Crystal; Symmetry; Functional; Result
CoSO4; I-4, No. 82; r2SCAN+U shifted to the HSE06 gap; "refractive index at long wavelengths 1.56; electronic permittivity 2.42; refractive index at 589 nm 1.57; birefringence at long wavelengths 0.007; birefringence at 589 nm 0.007; Abbe number 55"
InGa3N4; P3m1, No. 156; r2SCAN shifted to the HSE06 gap; "refractive index at long wavelengths 2.34; electronic permittivity 5.49; refractive index at 589 nm 2.52; birefringence at long wavelengths 0.059; birefringence at 589 nm 0.090; onset of direct absorption at 1 per μm 1.91 eV"
Tl2ThBr6; P21/c; r2SCAN+rVV10 shifted to the HSE06 gap; "refractive index at long wavelengths 2.01; electronic permittivity 4.06; refractive index at 589 nm 2.08; birefringence at long wavelengths 0.014; birefringence at 589 nm 0.015; Abbe number 22"